Simulation summary

* Nb₂Rh₃Pd₃ (space group Pmmm): r2SCAN meta-GGA interband ε2 (3 eV) 33, interband ε2 (5 eV) 7.5
* CsYbS2 (space group R-3m): r2SCAN+rVV10 interband ε2 (0.5 eV) 0.74, interband ε2 (0.75 eV) 6.0, interband ε2 (1 eV) 2.6, interband ε2 (1.25 eV) 1.2, interband ε2 (1.5 eV) 0.90, interband ε2 (2 eV) 0.91